Within r2SCAN, Cu2FeGeS4 (P-4m2) is found to have a cell volume V of 150.8 Å³ and a number of formula units Z of 1.
TaNb₁₂Ir₃ (Pmmm, orthorhombic) was studied in r2SCAN, where its unit cell volume equals 278.1 Å³ and its number of atoms in the cell equals 16.
Within r2SCAN+U, Mn2IF3 (C2) is found to have a cell volume V (12 atoms) of 372.6 Å³.
Within LDA, Ca2P (R-3m) is found to have a unit-cell volume (hexagonal axes, Z = 3) of 289.7 Å³.
Within PBEsol, Hg₂OTe (I4̄2d, tetragonal) is found to have a volume of the unit cell (Z = 4) of 392.6 Å³ and a volume per atom of 24.54 Å³.
Within r2SCAN, Sr₂GeO₄ (I4/mmm, tetragonal) is found to have a cell volume V of 181.6 Å³, a number of formula units Z of 2 and a volume per atom of 12.97 Å³.
Within PET-OMAD-S (machine-learned potential), RbCdPBr₃Cl₃ (P1, triclinic) is found to have a unit-cell volume (Z = 1) of 296.7 Å³.
Ga₇AlN₈ (P3m1, trigonal) was studied in PET-OMat-S (machine-learned potential), where its volume of the conventional unit cell equals 185.8 Å³ and its number of formula units Z equals 1.
MgO₂ (Pnnm, orthorhombic) was studied in PET-OMat-S (machine-learned potential), where its conventional cell volume (6 atoms) equals 59.58 Å³.
ordered PbS₀.₂₅Se₀.₅Te₀.₂₅ (R3m, rhombohedral) was studied in r2SCAN, where its volume of the conventional unit cell (hexagonal axes) equals 719.7 Å³, its number of atoms in the cell equals 24 and its volume per atom equals 29.99 Å³.
BaLa₄Ti₄O₁₅ (P3c1, trigonal) was studied in r2SCAN, where its unit cell volume equals 608.6 Å³, its number of atoms in the cell equals 48 and its volume per atom equals 12.68 Å³.
CoB (Pnma, orthorhombic) was studied in revPBE, where its unit-cell volume (Z = 4) equals 62.80 Å³.
Within r2SCAN-L, CaZnAg₄ (F4̄3m, cubic) is found to have a conventional cell volume (Z = 4) of 487.0 Å³.
Within PBEsol, NbSiC₂ (P3m1, trigonal) is found to have a cell volume of 96.82 Å³ and a number of formula units Z of 2.
Within PBEsol, La₄AgAlSn₂ (C2/m, monoclinic) is found to have a unit-cell volume (Z = 2) of 432.0 Å³.
Ni(PF₆)₂ (P1̄, triclinic) was studied in r2SCAN+U+rVV10, where its unit cell volume (Z = 1) equals 161.1 Å³.
zinc-blende BeSe was studied in LDA, where its unit-cell volume equals 132.2 Å³, its number of atoms in the cell equals 8 and its volume per atom equals 16.52 Å³.
Within r2SCAN+rVV10, CsYTe₂ (R3̄m, rhombohedral) is found to have a volume of the conventional unit cell (hexagonal axes, 12 atoms) of 466.7 Å³.
Sr₂CdPAs (P2₁/m, monoclinic) was studied in PBEsol, where its volume of the unit cell equals 275.8 Å³, its number of atoms in the cell equals 10 and its volume per atom equals 27.58 Å³.
LiCa₃Ni₈O₁₆ (P1, triclinic) was studied in r2SCAN, where its cell volume V equals 265.7 Å³ and its number of atoms in the cell equals 28.
Within PBE0, Ti₂O₃F₂ (C2/c, monoclinic) is found to have a unit-cell volume of 309.7 Å³, a number of formula units Z of 4 and a volume per atom of 11.06 Å³.
Within SevenNet-l3i5 (machine-learned potential), HfGe₂SiO₈ (Pmmm, orthorhombic) is found to have a unit cell volume of 122.0 Å³ and a number of formula units Z of 1.
Within HSE06+D3, C₁₂As₄N₁₂BrF₃₁ (P1, triclinic) is found to have a unit cell volume (60 atoms) of 838.2 Å³.
Within PBEsol+D3, rock-salt CsCl (Fm3̄m, cubic) is found to have a cell volume of 325.7 Å³ and a number of atoms in the cell of 8.
Within r2SCAN, LiRh₂Ge (Fm3̄m, cubic) is found to have a unit cell volume (16 atoms) of 201.3 Å³.
MnGaAl₂ (I4/mmm, tetragonal) was studied in r2SCAN, where its unit cell volume (Z = 2) equals 114.6 Å³.
Within SCAN, erlichmanite (OsS₂) is found to have a conventional cell volume of 177.1 Å³, a number of atoms in the cell of 12 and a volume per atom of 14.76 Å³.
Within r2SCAN, LaAu3 (Pmmn) is found to have a conventional cell volume of 180.2 Å³ and a number of formula units Z of 2.
VNi₂ (Cmcm, orthorhombic) was studied in r2SCAN, where its cell volume V equals 133.1 Å³ and its number of atoms in the cell equals 12.
Within HSE06, CsSbF₆ (P6₃/mmc, hexagonal) is found to have a unit cell volume of 473.6 Å³ and a number of atoms in the cell of 16.
Within PBE, WTi₂V₂C₅ (R3m, rhombohedral) is found to have a conventional cell volume (hexagonal axes, Z = 3) of 292.9 Å³.
Within PET-MAD-S 1.6 (machine-learned potential), CuCNS (P6₃mc, hexagonal) is found to have a cell volume of 135.6 Å³, a number of atoms in the cell of 8 and a volume per atom of 16.95 Å³.